First-principles data

formula  space group  case  method  result
Al3CuP2Se2  P-4m2  -  r2SCAN  average linear thermal expansion coefficient at 300 K 5.710 ppm/K; Grüneisen constant γ at 300 K 0.799; Cp (300 K) 174.32 J/(mol K); entropy at 298.15 K 212.80 J/(mol K)
InPdTi2  P4/mmm  -  r2SCAN  energy above the hull (EAH) 25 meV atom⁻¹; atomisation energy per atom 4.37 eV per atom; total DOS at the Fermi energy 0.49 per eV per atom; bare Sommerfeld coefficient 4.60 mJ/(mol K²); D_calc 7.58 g/cm³
Pd4Cu5  I4/mmm  -  r2SCAN  energy above the hull (EAH) 42 meV atom⁻¹; atomisation energy per atom 4.07 eV per atom; total DOS at the Fermi energy 0.48 per eV per atom; bare Sommerfeld coefficient 10.17 mJ/(mol K²); D_calc 10.44 g/cm³
L21 SnCo2Sc  -  biaxially strained by +3% in the (001) plane  PBEsol+DMFT  electronic specific heat coefficient 27.180 mJ/(mol K²)
Ag2Au6Sb  C2/m  -  r2SCAN  energy above the hull (EAH) 109 meV atom⁻¹; atomisation energy per atom 3.15 eV per atom; total DOS at the Fermi energy 0.34 per eV per atom; bare Sommerfeld coefficient 7.29 mJ/(mol K²); D_calc 14.97 g/cm³; energy of formation including the spin-orbit interaction 0.056 eV per atom
MoRb2Br5I  I4mm  -  PBEsol+DMFT  electronic specific heat coefficient 123.12 mJ/(mol K²)
vanadium(IV) sulfide (VS2)  R-3m  biaxially strained by -0.8% in the (0001) plane  PBEsol+DMFT  electronic specific heat coefficient 7.644 mJ/(mol K²)
In3Se4  R-3m  -  r2SCAN+rVV10, harmonic  upper-to-lower edge frequency ratio of the lowest phonon band gap (r2SCAN, 1 if no gap) 1.04; zero-point energy (ZPE) calculated with r2SCAN 22.2 meV atom⁻¹; r²SCAN-calculated S_vib at 298 K 294.7 J/(mol K)